Calculated properties

crystal & symmetry & method & volume of the unit cell (hexagonal axes, Z = 3) [Å³] \\
\hline
Fr2TiTe3O12 & R-3m & r2SCAN & 799.2 \\